Simulation summary

According to r²SCAN, tetragonal NaLiU2S5 in I4/m has an electron density of states mass of 6.2 m_e, an effective density of conduction states at 300 K of 3.9e+20 per cm³, a distance to the next conduction band of its spin of 0.00 eV, a hole mass of 6.8 m_e, a hole density of states mass of 4.6 m_e and an effective density of valence states at 300 K of 2.5e+20 per cm³. According to r²SCAN, cubic Fr2NaAsF6 in Fm-3m has an electron density of states mass of 8.1 m_e, an effective density of conduction states at 300 K of 5.8e+20 per cm³, a distance to the next conduction band of 0.00 eV, a hole mass of 6.6 m_e, a hole density of states mass of 18 m_e and an effective density of valence states at 300 K of 1.8e+21 per cm³. At the r²SCAN level, monoclinic Ca2PbHfO6 in P21/c shows an electron density of states mass of 0.60 m_e, an effective density of conduction states at 300 K of 1.2e+19 per cm³, a distance to the next conduction band of 0.25 eV, a hole mass of 4.0 m_e, a hole density of states mass of 7.3 m_e and an effective density of valence states at 300 K of 5e+20 per cm³. At the r²SCAN+rVV10 level, anti-bixbyite Mg3Sb2 shows an electron density of states mass of 0.52 m_e, an effective density of conduction states at 300 K of 9.4e+18 per cm³, a distance to the next conduction band of 0.00 eV, a hole mass of 0.74 m_e, a hole density of states mass of 2.5 m_e and an effective density of valence states at 300 K of 9.9e+19 per cm³. As measured, Mg3Sb2 (P-3m1) has a hole mass of 0.57 m_e (approximate). At the r²SCAN+rVV10 level, monoclinic C14H14Cu2I2N4 in C2/c shows an electron density of states mass of 10 m_e, an effective density of conduction states at 300 K of 8e+20 per cm³, a distance to the next conduction band of 0.00 eV, a hole density of states mass of 22 m_e, an effective density of valence states at 300 K of 2.5e+21 per cm³ and a distance to the next valence band of 0.00 eV. At the r²SCAN+rVV10 level, triclinic C10H11N3O3 in P-1 shows an electron density of states mass of 7.6 m_e, an effective density of conduction states at 300 K of 5.2e+20 per cm³, a distance to the next conduction band of 0.01 eV, a hole mass of 6.4 m_e, a hole density of states mass of 6.8 m_e and an effective density of valence states at 300 K of 4.5e+20 per cm³. At the r²SCAN level, rhombohedral CaEuNCl in R3m shows an electron density of states mass of 1.2 m_e, an effective density of conduction states at 300 K of 3.3e+19 per cm³, a distance to the next conduction band of its spin of 2.05 eV, a distance to the conduction bottom of the other spin of 0.26 eV, a hole density of states mass of 36 m_e and an effective density of valence states at 300 K of 5.4e+21 per cm³. According to r²SCAN+rVV10, Cs4ThO4 in C2/m has an electron density of states mass of 0.65 m_e, an effective density of conduction states at 300 K of 1.3e+19 per cm³, a distance to the next conduction band of 1.03 eV, a hole mass of 2.6 m_e, a hole density of states mass of 5.2 m_e and an effective density of valence states at 300 K of 3e+20 per cm³. According to r²SCAN, cubic ZrAuIn in F-43m has an electron density of states mass of 1.1 m_e, an effective density of conduction states at 300 K of 3e+19 per cm³, a distance to the next conduction band of 0.99 eV, a hole mass of 1.1 m_e, a hole density of states mass of 4.7 m_e and an effective density of valence states at 300 K of 2.6e+20 per cm³. At the r²SCAN level, orthorhombic Ca3PN in Pnma shows an electron density of states mass of 0.60 m_e, an effective density of conduction states at 300 K of 1.2e+19 per cm³, a distance to the next conduction band of 0.03 eV, a hole mass of 0.86 m_e, a hole density of states mass of 1.2 m_e and an effective density of valence states at 300 K of 3.5e+19 per cm³. At the r²SCAN level, tetragonal KTl4F5 in I4/m shows an electron density of states mass of 0.67 m_e, an effective density of conduction states at 300 K of 1.4e+19 per cm³, a distance to the next conduction band of 1.21 eV, a hole mass of 1.4 m_e, a hole density of states mass of 6.5 m_e and an effective density of valence states at 300 K of 4.2e+20 per cm³. At the r²SCAN+U level, BiNiSc2O6 in R3 shows an electron density of states mass of 2.1 m_e, an effective density of conduction states at 300 K of 7.6e+19 per cm³, a distance to the next conduction band of its spin of 2.78 eV, a hole mass of 14 m_e, a hole density of states mass of 22 m_e and an effective density of valence states at 300 K of 2.6e+21 per cm³. According to r²SCAN+U, Y2TiVO6 in P21/c has an electron density of states mass of 2.1 m_e, an effective density of conduction states at 300 K of 7.8e+19 per cm³, a distance to the next conduction band of its spin of 0.18 eV, a hole mass of 5.7 m_e, a hole density of states mass of 9.6 m_e and an effective density of valence states at 300 K of 7.4e+20 per cm³. According to r²SCAN, Cs2ZrF6 in P-3m1 has an electron density of states mass of 10 m_e, an effective density of conduction states at 300 K of 8.5e+20 per cm³, a distance to the next conduction band of 0.00 eV, a hole mass of 29 m_e, a hole density of states mass of 43 m_e and an effective density of valence states at 300 K of 7.1e+21 per cm³. According to r²SCAN+rVV10, monoclinic C4H10N8O8 in P21/c has an electron density of states mass of 9.7 m_e, an effective density of conduction states at 300 K of 7.5e+20 per cm³, a distance to the next conduction band of 0.00 eV, a hole mass of 4.2 m_e, a hole density of states mass of 3.8 m_e and an effective density of valence states at 300 K of 1.8e+20 per cm³. According to r²SCAN+rVV10, orthorhombic Cs2CuMnS4 in Fddd has an electron density of states mass of 1.3 m_e, an effective density of conduction states at 300 K of 3.6e+19 per cm³, a distance to the next conduction band of its spin of 0.00 eV, a distance to the conduction bottom of the other spin of 0.95 eV, a hole mass of 0.95 m_e and a hole density of states mass of 2.7 m_e.